1. BaZn3Sn4O12 (Im-3, cubic), H_i, at the allowed chemical potentials that minimize its formation energy: r2SCAN with HSE06 band edges formation energy with Fermi level in mid gap -0.42 eV
2. P2TeSe6 (R3, rhombohedral): r2SCAN+rVV10 and r2SCAN elastic constant (C11) 55.8 GPa, elastic constant (C12) 20.4 GPa, elastic constant (C13) 5.8 GPa, elastic constant (C33) 25.5 GPa, elastic constant (C44) 7.8 GPa, elastic constant (C14) -0.5 GPa
3. Sr4NiRuO8 (Cmmm): r2SCAN+U electrons per atom (filled shells, Ni 3d) 8.0, band centre from the Fermi level (filled shells, Ni 3d) -3.63 eV, electrons per atom (filled shells, Ru 4d) 5.6, band centre from the Fermi level (filled shells, Ru 4d) -4.37 eV, electrons per atom (filled shells, O 2p) 5.1, band centre from the Fermi level (filled shells, O 2p) -2.50 eV
4. glassy Ge10Sb8Te82: r2SCAN+rVV10 (remark: a learned potential made the glass) density 5.679 g/cm³, Young's modulus 19.460 GPa, mean coordination 2.447, mean bond length 2.800 Å, formation energy 0.085 eV/atom
5. ordered PbSe0.8Te0.2 (R3m, rhombohedral): r2SCAN-L volume 33 Å³/atom
6. La3Mn2Ga9 (Immm, orthorhombic): DFT (r2SCAN) energy of formation -0.6 eV/atom
7. Mo2SeS3 (P-6m2): r2SCAN+rVV10 energy above hull 9 meV/atom, cohesive energy 4.91 eV/atom, density 5.44 g/cm³
8. terlinguaite (Hg2OCl): DFT (r2SCAN) hole mass (along b) 0.98 m_e, hole mass (at 9° from [10−1]) 1.2 m_e, hole mass (at 23° from [101]) 2.8 m_e
9. Ti5AgZn6 (Immm, orthorhombic): DFT (r2SCAN) electrons per atom (filled shells, Ti 3d) 3.2, band centre from the Fermi level (filled shells, Ti 3d) -1.39 eV, electrons per atom (filled shells, Ag 4d) 9.8, band centre from the Fermi level (filled shells, Ag 4d) -5.28 eV, electrons per atom (filled shells, Zn 3d) 9.9, band centre from the Fermi level (filled shells, Zn 3d) -7.30 eV
10. Cs3Tl2InCl6 (C2/m, monoclinic): r2SCAN+rVV10 electrons per atom (filled shells, Cs 5p) 6.0, band centre from the valence band top (filled shells, Cs 5p) -7.41 eV, electrons per atom (filled shells, Tl 6s) 1.9, band centre from the valence band top (filled shells, Tl 6s) -3.59 eV, electrons per atom (filled shells, Tl 6p) 0.7, electrons per atom (filled shells, In 5s) 1.9
11. Mn4OF6 (P4_2/nmc, tetragonal): r2SCAN+U rms displacement along one axis at 0 K (Mn) 0.045 Å, rms displacement along one axis at 0 K (O) 0.055 Å, rms displacement along one axis at 0 K (F) 0.065 Å
12. kesterite-type Cu2ZnGeS4, N_S: DD-RSH-CAM transition level above valence band (0/-1) 1.16 eV, transition level below conduction band (0/-1) 1.26 eV
13. baddeleyite (ZrO2), F_O-Sr_Zr pair: hybrid DFT (HSE06) metastable transition level above valence band (0/-1) 0.91 eV, metastable transition level below conduction band (0/-1) 4.30 eV
14. La2Au3Zn4Sn (P-4m2, tetragonal): DFT (r2SCAN) mean Bader charge (La) 1.63 e, mean Bader charge (Au) -1.19 e, mean Bader charge (Zn) 0.12 e, mean Bader charge (Sn) -0.16 e
15. Cu2(OH)3Cl (C2/m, monoclinic): DFT (r2SCAN) density 3.76 g/cm³; vs measured: Cu2(OH)3Cl (atacamite, Pnma): density = 3.77 g/cm³ (specific gravity)
16. InS (R-3m, rhombohedral): r2SCAN+rVV10 lowest optical phonon at the zone centre (negative if imaginary) 47.80 cm⁻¹, mean lattice thermal conductivity at 300 K 10.59 W/(m K), lattice thermal conductivity across the c axis at 300 K 14.82 W/(m K), lattice thermal conductivity along the c axis at 300 K 2.131 W/(m K), mean lattice thermal conductivity at 300 K with a single isotope of each element 10.68 W/(m K)
17. K2SeS2O6 (P2_1/c, monoclinic): DFT (r2SCAN) nearest neighbours (S–O) 1.45 Å, nearest neighbours (Se–S) 2.28 Å, nearest neighbours (K–O) 2.67 Å
18. YPd8Pt4 (I4/mmm): DFT (r2SCAN) field gradient Vzz (Y) 0.69 ×10²¹ V/m², field gradient's asymmetry (Y) 0.00
19. MgCdSe2 (P4/mmm): hybrid DFT (HSE06) energy of formation -1.0 eV/atom
20. rock-salt LaN (Fm-3m), electrons: HSE06 + SOC Seebeck coefficient at 900 K (doping 1e+18 per cm³) -239 μV/K, Seebeck coefficient at 900 K (doping 1e+19 per cm³) -366 μV/K, Seebeck coefficient at 900 K (doping 1e+20 per cm³) -210 μV/K, Seebeck coefficient at 900 K (doping 1e+21 per cm³) -73 μV/K
21. Sc2OsAu (P4/mmm, tetragonal): HSEsol elastic Debye temperature 294.9 K
22. Li2PbNiO4 (Imma, orthorhombic): r2SCAN+U shifted to the HSE06 gap refractive index at 589 nm (along a) 2.11, refractive index at 589 nm (along b) 2.12, refractive index at 589 nm (along c) 2.20
23. Ra2GdTaO6 (Fm-3m, cubic): DFT (r2SCAN) field gradient Vzz (Ra) 0.00 ×10²¹ V/m², field gradient Vzz (Gd) 0.00 ×10²¹ V/m², field gradient Vzz (Ta) 0.00 ×10²¹ V/m², field gradient Vzz (O) -0.39 ×10²¹ V/m², field gradient's asymmetry (O) 0.00, quadrupole coupling size (O) 0.241 MHz
24. AlRhZrO5 (P2_1/c, monoclinic): DFT (r2SCAN) calculated band gap 1.8 eV